First-principles data

monoclinic HfO2, sulfur atom occupying an oxygen lattice site neighboring interstitial lithium
functional: PBE0
remark: some electrons of S_O–Li_i(0) may be the host's own; a level of S_O–Li_i may be missing
binding energy of the complex ((S_O-Li_i)× from S_O× + Li_i×, positive means attraction): 0.27 eV